Computed values

crystal; symmetry; case; functional; remark; result
C₃H₈NO₆PZn; P2₁/c, monoclinic; -; r2SCAN+rVV10; -; "energy above hull 78 meV/atom; cohesive energy 4.49 eV/atom; density 2.34 g/cm³"
HgPbSrO₂ICl; Cm, monoclinic; -; DFT (PBEsol); doubtful; hole mass (harmonic mean over directions) 0.883 m_e
TmEr₂Tl₃Te₆; C2/m, monoclinic; -; r2SCAN+rVV10; 4f levels left out; "energy above hull 0.0 meV/atom; density 7.80 g/cm³; formation energy with spin-orbit coupling -1.176 eV/atom"
CaNbF6; C2/m; -; r2SCAN shifted to the HSE06 gap; -; "refractive index at 589 nm (at 20° from a) 1.46; refractive index at 589 nm (along b) 1.48; refractive index at 589 nm (at 52° from c) 1.48"
Co₄Hf₃Si₄; Immm, orthorhombic; non-spin-polarized; r2SCAN meta-GGA; -; "density 9.78 g/cm³; cohesive energy 5.88 eV/atom; states at Fermi level 0.696 per eV per atom"
Sn₂NbTi₃N₂; P3m1, trigonal; -; r2SCAN meta-GGA; -; "interband ε2 (0.5 eV) 48; interband ε2 (0.75 eV) 42; interband ε2 (1 eV) 31; interband ε2 (1.25 eV) 32; interband ε2 (1.5 eV) 24; interband ε2 (2 eV) 16"
AlPd₆Ba₂B; R3̄m, rhombohedral; -; r2SCAN meta-GGA; -; "interband ε2 (3 eV) 11; interband ε2 (5 eV) 5.6"
SnIn₂TeO₈; Cmmm, orthorhombic; at T = 600 K; r2SCAN meta-GGA; -; "lattice thermal conductivity (a) 12 W/(m K); lattice thermal conductivity (b) 6.2 W/(m K); lattice thermal conductivity (c) 12 W/(m K)"
RhPd₂Cs₂S₄; Fmmm, orthorhombic; -; HSE06 hybrid DFT; -; theoretical band gap 1.36 eV
amorphous Cu₀.₅₆Ca₀.₃₂B₀.₁₂; -; -; r2SCAN meta-GGA; "a learned potential made the glass; this method failed its lab check"; total thermal conductivity (600 K) 9.92 W/(m K)
ordered YTe₀.₂S₀.₈; C2/m, monoclinic; -; r2SCAN meta-GGA; -; "unscreened plasma energy of free electrons 4.18 eV; least unscreened plasma energy over polarisations 3.42 eV; lowest plasmon 2.76 eV; width of clear window above plasmon 0.00 eV; plasmonic quality −ε1/ε2 at 633 nm 1.5; sunlight absorbed by an opaque piece 34 %"
Sn₂Cd₂SbAs₃; C2, monoclinic; -; r2SCAN + SOC; The undoped crystal's own electrons and holes change the coefficient by 10 μV/K or more up to 10¹⁹ per cm³ at 300 K, up to 10¹⁹ at 600 K and up to 10²⁰ at 900 K, and the second set's often at heavier doping and lower temperature too. Those values, of which some even have their sign reversed, hang on the gap, and on giving electrons and holes the same relaxation time. r2SCAN usually makes a gap too narrow. HSE06 gives these bands a gap of 0.11 eV; "undoped Seebeck coefficient (best conducting, 300 K) -74 μV/K; undoped Seebeck coefficient (best conducting, 600 K) -55 μV/K; undoped Seebeck coefficient (best conducting, 900 K) -49 μV/K; undoped Seebeck coefficient (second, 300 K) -77 μV/K; undoped Seebeck coefficient (second, 600 K) -62 μV/K; undoped Seebeck coefficient (second, 900 K) -59 μV/K"
C₁₄H₂₆N₂O₁₂Zn; P1̄, triclinic; p-type conduction; r2SCAN + SOC; The holes are so heavy that they may hop rather than move in bands, which the calculation assumes; "Seebeck coefficient at 300 K (doping 1e+18 per cm³) 686 μV/K; Seebeck coefficient at 300 K (doping 1e+19 per cm³) 488 μV/K; Seebeck coefficient at 300 K (doping 1e+20 per cm³) 289 μV/K; Seebeck coefficient at 300 K (doping 1e+21 per cm³) 80 μV/K"
In₂MnSeS₃; P1, triclinic; at T = 300 K; r2SCAN+rVV10; -; "median free path (heat carriers) 91 nm; median speed (heat carriers) 2.1 km/s; median lifetime (heat carriers) 41 ps"
Se5S; C2/c; temperature: 600, bands: hse06, carriers: electrons, doping: 19; r2SCAN's bands fitted to HSE06's (with spin-orbit coupling); -; band gap of the bands used, in HSE06 with spin-orbit coupling 1.56 eV
Sb₂Ga₂STe₃Se₂; Cm, monoclinic; -; r2SCAN+D3(BJ); -; density of states within about 0.4 eV of the Fermi level 0.151 states/eV per atom
Fe₅Mn₂₄; Fmm2, orthorhombic; -; r2SCAN meta-GGA; -; "elastic constant (C11) 104 GPa; elastic constant (C12) 68.0 GPa; elastic constant (C13) 25.1 GPa; elastic constant (C22) 119 GPa; elastic constant (C23) 32.4 GPa; elastic constant (C33) 176 GPa"
Y₃SbO₇; Cmcm, orthorhombic; -; r2SCAN meta-GGA; -; "field gradient Vzz (Sb) 13.4 ×10²¹ V/m²; field gradient's asymmetry (Sb) 0.32; quadrupole coupling size (Sb) 176 MHz; highest NQR line (Sb) 51.7 MHz"
Ir₂Ru₂EuBaGe₄; C222, orthorhombic; -; DFT (PBEsol); -; bulk modulus 103 GPa
LaRhCu4; Cmmm; -; r2SCAN meta-GGA; -; "interband ε2 (0.5 eV) 58; interband ε2 (0.75 eV) 56; interband ε2 (1 eV) 24; interband ε2 (1.25 eV) 21; interband ε2 (1.5 eV) 32; interband ε2 (2 eV) 26"
MgCaSrSbP; Cmc2₁, orthorhombic; -; r2SCAN+rVV10 shifted to the HSE06 gap; -; "refractive index at 589 nm (along a) 3.23; refractive index at 589 nm (along b) 3.60; refractive index at 589 nm (along c) 3.60"
SnMgCs₂Se₄; I4̄2m, tetragonal; -; HSE06 hybrid DFT; -; volume 33.9 Å³/atom
3R-molybdenum diselenide; R3m, rhombohedral; niobium incorporated on the molybdenum sublattice, in the growth environment that most promotes this defect; r2SCAN+rVV10 with HSE06 band edges; -; "formation energy with Fermi level at valence band top (charge 0) 0.25 eV; formation energy with Fermi level at valence band top (charge -1) 0.34 eV"
wolframite-type nickel molybdate; P2/c, monoclinic; -; HSE06 hybrid DFT; -; "electronic permittivity 5.53; refractive index 2.35; birefringence 0.185; reflectance below the gap 0.163; electronic polarisability 9.15 Å³ per formula unit"